- InSc3Ag2 (space group P4/mmm): HSE06 unit cell volume 126.1 Å³, number of formula units Z 1, volume per atom 21.02 Å³
- BaLa2GeTe2 (space group P-3m1): HSE06 unit cell volume 215.4 Å³, number of formula units Z 1
- SrCrO4 (space group P21/m): r²SCAN+rVV10 unit cell volume 171.2 Å³, number of atoms in the cell 12
- K2GeTeO6 (space group R3): r2SCAN unit cell volume (hexagonal axes, Z = 3) 427.2 Å³
- Ca2VGe2O8 (space group P4bm): PBE+U unit cell volume (Z = 2) 381.2 Å³, volume per atom 14.66 Å³
- VCoSi (space group Pnma): PET-OMAD-S (machine-learned potential) unit cell volume 139.9 Å³, number of atoms in the cell 12
- Ag2ZnPbS4 (space group I-4): SOGGA unit cell volume 362.9 Å³, number of atoms in the cell 16
- SrGa2P2 (space group R-3m): r2SCAN unit cell volume (hexagonal axes, 15 atoms) 335.7 Å³
- Zn4S3Se (space group P3m1): PBEsol unit cell volume 160.4 Å³, number of atoms in the cell 8
- Ag3Zn (space group I4/mmm): HSE06 unit cell volume 135.5 Å³, number of formula units Z 2, volume per atom 16.93 Å³
- In3GaSe4 (space group P3m1): rev-vdW-DF2 unit cell volume 230.0 Å³, number of formula units Z 1
- Hf3Ir (space group Pm-3n): PBEsol unit cell volume (Z = 2) 148.7 Å³